## InTi₂ (Cmcm, orthorhombic)
r²SCAN results
worst-axis ρ0λ: 46.5 ×10⁻¹⁶ Ω m²

## Al₂Cu₅Mg (I4₁/amd, tetragonal)
r²SCAN results
worst-axis ρ0λ: 9.97 ×10⁻¹⁶ Ω m²